First-principles data

| Crystal | Symmetry | Case | experiment | Theory | Result |
|---|---|---|---|---|---|
| CuPd$_{14}$Mo | P4/mmm | - | - | DFT-r2SCAN | energy above hull 17 meV/atom; cohesive energy 4.23 eV/atom; states at Fermi level 0.96 per eV per atom; unenhanced Sommerfeld coefficient 36.2 mJ/(mol K²); density 11.63 g/cm³ |
| CrLaGe$_3$ | P6$_3$/mmc | - | - | DFT-r2SCAN | heat capacity at constant pressure at 300 K 122.5 J/(mol K); specific heat at 300 K 0.300 J/(g K); electrons part of heat capacity 1.0 J/(mol K) |
| RhLa$_2$ | Pnnm | - | - | r²SCAN, harmonic, at constant volume | harmonic heat capacity at 298 K by r2SCAN 73.8 J/(mol K) |
| tetragonal Fe2B | I4/mcm | at 8 GPa | Fe2B (I4/mcm) at ambient pressure: Sommerfeld coefficient = 10.641 mJ/(mol K²) | PBEsol+DMFT | electronic heat capacity coefficient γ 39.18 mJ/(mol K²) |
| Cu$_2$EuCaAs$_2$ | P$\bar{3}$m1 | - | - | DFT-r2SCAN | energy above hull 2 meV/atom; cohesive energy 3.93 eV/atom; states at Fermi level 0.17 per eV per atom; unenhanced Sommerfeld coefficient 2.46 mJ/(mol K²); density 6.35 g/cm³ |
| AgAsIn2Te2 | I-4m2, #119 | temperature: 300 | - | PET-MAD, anharmonic (SCPH), at 300 K, on a structure that the potential relaxed and DFT didn't | volume at 300 K by SCPH in a learned potential 32.19 Å³ per atom; vibrational entropy at 300 K by SCPH in a learned potential 266.4 J/(mol K) |
| CuRh$_5$Mg$_2$Si$_2$ | P4/mbm | - | - | DFT-r2SCAN | energy above hull 67 meV/atom; cohesive energy 5.01 eV/atom; states at Fermi level 0.40 per eV per atom; unenhanced Sommerfeld coefficient 9.5 mJ/(mol K²); density 7.92 g/cm³ |
| Ti2Mo2Ni | I4/mmm | - | - | DFT-r2SCAN | energy above hull 0.0 meV/atom; cohesive energy 5.32 eV/atom; states at Fermi level 0.51 per eV per atom; unenhanced Sommerfeld coefficient 6.00 mJ/(mol K²); density 7.78 g/cm³ |